Np3PuO8 (space group Pm-3m, cubic) was studied in r2SCAN, where its calculated least direct gap equals 0.38 eV.
calcium metatantalate (space group Pnma, orthorhombic) was studied in r2SCAN, where its calculated least direct gap equals 4.09 eV and its calculated band gap with spin-orbit coupling equals 4.06 eV. In experiments on CaTa2O6 (phase not stated), the band gap is 4.0 eV.
Within HSE06, ordered Hg0.25Zn0.75Te (space group Pmn2_1, orthorhombic) is found to have a calculated least direct gap of 1.57 eV and a calculated band gap with spin-orbit coupling of 1.28 eV.
Within HSE06, K2Ag2US4 (space group C2/m) is found to have a calculated least direct gap of 2.44 eV.